r2SCAN meta-GGA run on La₃Au₄Ge₂ (C2/m, #12) finished: Fermi-level DOS including spin-orbit effects = 0.24 per eV per atom